compound & space group & case & experiment & theory & remark & result \\
\hline
HfRu₂Y & P4/mmm, tetragonal & - & - & DFT-r2SCAN & - & calculated band gap 0.00 eV \\
B2 RuZr(110) slab & Pm-3m, cubic & - & - & DFT-r2SCAN & - & surface energy γ 2.27 J/m² \\
As₄Sr₃Zn₂ & C2/m, monoclinic & - & - & r2SCAN+rVV10 & - & average net Bader charge per Sr atom 1.42 e; average net Bader charge per Zn atom 0.40 e; average net Bader charge per As atom -1.27 e \\
CdHgTe₂ & Cm, monoclinic & - & - & HSE06 + SOC & - & undoped electrical conductivity over relaxation time along the third principal axis at 300 K 0.00015 ×10¹⁸ per Ω m s; undoped electrical conductivity over relaxation time along the third principal axis at 600 K 0.034 ×10¹⁸ per Ω m s; undoped electrical conductivity over relaxation time along the third principal axis at 900 K 0.25 ×10¹⁸ per Ω m s \\
Zr3In on GaN(000-1) & - & - & - & r2SCAN with HSE06 band edges & this method failed its lab check & Schottky barrier height for electrons 0.10 eV; Schottky barrier height for holes 3.05 eV \\
Mg₄SSe₂Te & P-4m2, tetragonal & vacant selenium site (VSe) & - & DFT-HSE06 & - & (0/2+) level relative to the valence band maximum 1.30 eV; (0/2+) level's depth below the conduction band minimum 1.56 eV \\
In₃PS₂ & Immm, orthorhombic & - & - & DFT-r2SCAN & - & mean atomic volume 21.5 Å³ per atom \\
CuS₃SrY & Pnma, orthorhombic & - & - & DFT-r2SCAN & - & single-axis rms displacement u_rms (Sr, 0 K) 0.045 Å; single-axis rms displacement u_rms (Y, 0 K) 0.039 Å; single-axis rms displacement u_rms (Cu, 0 K) 0.051 Å; single-axis rms displacement u_rms (S, 0 K) 0.050 Å \\
rock-salt AgBr & Fm-3m & - & Debye temperature 144 K (298 K, calorimetric, room temperature fit) & DFT-HSE06 & - & Debye characteristic temperature 140 K \\
MoSe₄Te₂W₂ & P3m1, trigonal & ε_biax = +0.75% in the (0001) plane & - & HSE06+D3 & - & strain along the (0001) plane normal -0.249 % \\
Co & Pm-3n, cubic & - & Co (P63/mmc): ordered moment 1.72 μB (for Co, 0 K, neutron diffraction) & rSCAN & - & near-Fermi-level density of states (DOS, window half-width ≈ 0.2 eV) 1.105 states/eV per atom; spin polarization near the Fermi level -76.81 %; maximum site-projected spin moment 1.917 Bohr magnetons \\
CsHoS₂ & R-3m, rhombohedral & - & - & PBEsol+SOC & not the ground state & net magnetic moment μ 0.97 μB/atom \\
Ag₂O₄SiZn & Pc, monoclinic & uniaxial strain ε = -0.5% along [001] & - & PET-MAD-S 1.6 (machine-learned potential) & - & frequency of the lowest Γ-point optical mode (negative values denote imaginary frequencies) 45.15 1/cm \\
Mn₄NiO₈(100) slab & C2/m, monoclinic & outermost layer 2 O, subsurface Mn, from the bulk band edges & - & DFT-HSE06 & - & surface electron affinity (EA) 4.62 eV \\
CdCu₂Se₄Si & Pmn2₁, orthorhombic & - & - & r2SCAN shifted to the HSE06 gap & - & calculated energy difference ΔE (absorption onset minus band gap) 0.13 eV; energy at which direct absorption first reaches 10 per micrometre 3.03 eV; coefficient of direct absorption for 589 nm light 3.9 per μm; ideal solar cell efficiency for a 0.5 μm thick absorber with direct absorption only 26.9 % \\
C₂H₆Cl₄STe & P2₁/c, monoclinic & - & - & DFT-HSE06 & - & calculated band gap 3.23 eV \\
LaRhSb₂ & P4/nmm, tetragonal & - & - & r2SCAN+rVV10 & - & magnetic moment on the rhodium atom 0.34 Bohr magnetons \\
Au₂BaGaMg & I-4m2, tetragonal & neutral magnesium antisite on the gold site (MgAu), 25-atom supercell, referenced to the pure elements & - & mBEEF & doubtful: it includes the strain energy of another functional's geometry & formation energy 1.73 eV \\
amorphous Ta50Ir50 & - & - & - & DFT-r2SCAN & a learned potential made the glass; some cells are partly ordered; this method failed its lab check & overall thermal conductivity λ at 300 K 4.12 W/mK; electronic thermal conductivity at 300 K 3.57 W/mK; phonon thermal conductivity at 300 K 0.55 W/mK \\
Se₆Tl₂U₃ & C2/m, monoclinic & - & - & r2SCAN+rVV10 & - & absolute local spin moment on U including SOC 2.29 Bohr magnetons \\
Pu(HSO4)2(SO4) & P-1 & - & - & r2SCAN+U & - & net magnetic moment μ 0.22 μB/atom \\
YRh3B2 & P6/mmm & neutral Rh vacancy, Rh-rich & - & DFT-r2SCAN & - & formation energy 3.01 eV \\
Li₂Se₃Sn₂ & R-3m, rhombohedral & temperature: 600, bands: hse06, carriers: electrons, doping: 19 & - & strained cells' levels (r2SCAN, without spin-orbit coupling) & - & deformation potential constant E1 for electrons 3.7 eV \\
Ba3SrTi4O12 & I4mm & - & - & DFT-r2SCAN & - & Ti quadrupolar coupling magnitude 9.27 MHz; highest nuclear quadrupole resonance frequency of titanium 1.97 MHz \\